r2SCAN+rVV10 run on KB15N15(N3) in Pm finished: unit cell volume = 344.1 Å³, number of atoms in the cell = 34
r2SCAN run on In5GaAlN7 in R3m finished: volume of the conventional unit cell (hexagonal axes, Z = 3) = 485.9 Å³